DFT results

fluorite-type ScH2 (space group Fm-3m)
functional: r²SCAN
volume of the unit cell: 108.0 Å³
number of formula units Z: 4

SrBiS2Cl (space group C2/m)
functional: PBEsol
unit cell volume: 564.3 Å³
number of atoms in the cell: 20
volume per atom: 28.22 Å³

MgBeGe2P4 (space group I-4)
functional: PET-OMat-S (machine-learned potential)
unit cell volume: 321.7 Å³
number of formula units Z: 2

FeRuF8 (space group C2/m)
functional: r2SCAN+U
unit cell volume (Z = 4): 624.0 Å³